Simulation summary

DFT (r2SCAN) gives In2GaAl2As5 (indium gallium aluminum arsenide) (C2) a minimum atomic pair distance r_min of 2.455 Å.